Formula; Space group; Functional; Result
SrAg6Al4Ge2O12; C2/m; DFT (r2SCAN); unit-cell volume (Z = 2) 621.5 Å³
Y₅Hf₃N₈; R3̄m, No. 166; r2SCAN+rVV10; "unit-cell volume (hexagonal axes) 632.6 Å³; number of atoms in the cell 48; volume per atom 13.18 Å³"
CoV₂O₅; C2/c, No. 15; r2SCAN+U; unit-cell volume (Z = 4) 386.2 Å³
BaTa₂MoO₆; P6̄2m, No. 189; DFT (r2SCAN); "unit-cell volume 145.7 Å³; number of formula units Z 1"